First-principles data

compound; space group; case; theory; remark; result; experiment
BeZn2Se3; Imm2; -; PET-MAD-S 1.6 (machine-learned potential); -; V/N 20.7 Å³ per atom; -
glassy Si0.63Ge0.25Zr0.12O2; -; -; r2SCAN+rVV10; "a learned potential made the glass; the cells have voids"; "ε∞ 2.46; static dielectric constant 5.43"; -
Na6ZnF8; Fm-3m; -; DFT-r2SCAN; -; incompressibility 48 GPa; -
Y2AgZn3Al4; P-4m2; -; DFT-r2SCAN; -; "perceptual lightness L* 79; CIELAB a* -1; yellowness (b*) 0.00; CIE 1976 a,b chroma 1"; -
Sc5Ga3; P63/mcm; -; DFT-r2SCAN; -; "perceptual lightness L* 76; CIELAB a* 4; yellowness (b*) 12; CIE 1976 a,b chroma 13"; -
Cs5Nb2S4Cl9; Immm; Br incorporated on the Cl sublattice (Br_Cl), 2b site (0, 0.5, 0.5), under growth conditions most favorable to the defect; r2SCAN+rVV10 with HSE06 band edges; -; defect formation energy at mid-gap 0.17 eV; -
Ac5Sn3O; P63/mcm; -; r2SCAN+rVV10; -; ΔEf -1.32 eV atom⁻¹; -
MnIn2Br4; Fddd; -; r2SCAN+U+rVV10; -; calculated minimum direct energy gap 2.87 eV; -
Lu4Hf3O12; P-1; O-site vacancy (V_O), Wyckoff 2i, x = 0.17, y = 0.43, z = 0.57, growth conditions giving the defect its lowest formation energy; r2SCAN with HSE06 band edges; further charges may be stable; defect formation energy at mid-gap -0.70 eV; -
GaAs; -; Br_i diffusion, q = +1; DFT-HSE06; -; Em (3D) 1.16 eV; -
glassy Al–N (50 at.% Al and 50 at.% N); -; Ag at an interstitial site (Ag_i), site-to-site average; DFT-HSE06; "this method failed its lab check in oxides; a learned potential made the glass; the carrier often lies away from the defect"; "(+/0) thermodynamic transition level above the valence band edge 2.90 eV; (+/0) thermodynamic transition level below the conduction band edge 0.61 eV; (0/−) thermodynamic transition level above the valence band edge 2.74 eV; (0/−) thermodynamic transition level below the conduction band edge 0.77 eV"; -
beta-AgI; -; -; DFT-HSE06; -; ΔEf -0.42 eV atom⁻¹; formation enthalpy -14.91 kcal/mol, or -0.3233 eV/atom (iodargyrite, 298 K)
Rh3PdZn4; P4/mmm; -; DFT-r2SCAN; -; "⟨V_Bader⟩(Rh) 16.2 Å³; ⟨V_Bader⟩(Pd) 16.5 Å³; ⟨V_Bader⟩(Zn) 10.6 Å³"; -
RbLuCdTe3; Cmcm; -; r2SCAN+rVV10; -; "zz component of the Rb electric-field-gradient tensor in its principal axis system 0.66 ×10²¹ V/m²; asymmetry parameter η of the Rb EFG tensor 0.96; magnitude of e²qQ/h at the Rb site 2.13 MHz; highest-frequency Rb NQR line 1.22 MHz; zz component of the Lu electric-field-gradient tensor in its principal axis system 10.5 ×10²¹ V/m²; asymmetry parameter η of the Lu EFG tensor 0.10"; -
Na4PdTi3S8; Pm; -; DFT-r2SCAN; -; calculated energy band gap 0.00 eV; -
Al2CO; R-3m; calculated at 600 K; DFT-r2SCAN; -; "phonon frequency below which 50% of the heat is carried 193 cm-1; phonon frequency below which 90% of the heat is carried 417 cm-1"; -
BaZnGeO4; P63; -; r2SCAN shifted to the HSE06 gap; -; "refractive index extrapolated to infinite wavelength 1.75; electronic contribution to the dielectric constant 3.06; optical constant n at 589 nm 1.77; birefringence in the long-wavelength limit 0.019; birefringence at 589 nm 0.020; Abbe's number 43"; -
Ba9Sn3N2; P-3m1; (10-11) surface, ending in half a plane of Ba6N2 over Ba; DFT-r2SCAN; -; outward shift δz of outer N atoms with respect to mid-slab -0.30 Å; -
SnSi4O9; C2; -; DFT-HSE06; -; V/N 11.2 Å³ per atom; -
NbPt3Al2; P4/mmm; -; DFT (LDA); doubtful: it includes the strain energy of another functional's geometry; ΔEf -0.87 eV atom⁻¹; -
F-43m ZnSe(110) covered by P4mm BaTiO3(110); -; -; r2SCAN+rVV10; -; "separation work 1.05 J m-2; shortest distance across the interface 2.01 Å; interface dipole -1.88 eV"; -
Sr3ScRhO6; R-3c; -; DFT-r2SCAN; -; "orientation-averaged linear CTE (1000 K) 12.6 ppm/°C; orientation-averaged linear CTE (1300 K) 12.7 ppm/°C"; -
Ba5Al4Bi5; P4nc; -; r2SCAN+rVV10; -; ΔEf -0.76 eV atom⁻¹; -
Na2CaP2O7; P-1; -; DFT-HSE06; -; "calculated minimum direct energy gap 6.97 eV; bandgap calculated with spin–orbit coupling (SOC) 6.92 eV"; -
Y2FeIrO7; Imma; -; r2SCAN+U; -; "ħω_p 0.44 eV; vF,rms 1.24 ×10⁵ m/s; ρ0 × λ 372 ×10⁻¹⁶ Ω m²; lowest plasma frequency ωp 0.27 eV; largest principal plasma frequency 0.63 eV; ρ × λ (best axis) 224 ×10⁻¹⁶ Ω m²"; -
KNa4Ag3F12; Im-3; -; DFT-HSE06; -; largest sphere-integrated Ag moment magnitude 0.41 Bohr magnetons; -
Cu2FeSnS4; P-42m; (110) surface, outermost layer S, subsurface 2 Cu; DFT-r2SCAN; -; work function 5.47 eV; -
Mg3Ta2O8; Cmce; calculated at 300 K; DFT-r2SCAN; -; "cubic force at classical thermal amplitudes (% of harmonic) 15; four-phonon scattering as a percentage of all scattering of heat-carrying phonons 3; off-diagonal contribution to lattice thermal conductivity in percent 6"; -
GdO2; C2/m; -; DFT-r2SCAN; -; "shear modulus of elasticity 58 GPa; Young's modulus E 154 GPa"; -
TaS5; P21/m; -; r2SCAN+rVV10; -; "density of states at the Fermi level with spin-orbit coupling 0.28 per eV per atom; cohesive energy including spin-orbit coupling 4.40 eV atom⁻¹"; -
Mn4Al3; C2/m; -; DFT-r2SCAN; -; "Mn-projected ⟨ωph⟩ 177 cm-1; Al-projected ⟨ωph⟩ 259 cm-1"; -
Ni2Pt; P-1; -; DFT-r2SCAN; -; "nickel 3d density of states at the Fermi energy per eV per nickel atom 1.33; platinum 5d density of states at the Fermi energy per eV per platinum atom 0.59"; -